Q: What does r2SCAN give for CdZnSeS (space group No. 16)?
A: The hole effective mass in the heaviest direction is 0.92 m_e, the splitting between the top two valence bands at the VBM is 0.08 eV, the minimum splitting between the top two valence bands near the VBM is 0.01 eV and the energy separation between the VBM and the opposite-spin valence band edge is 0.00 eV.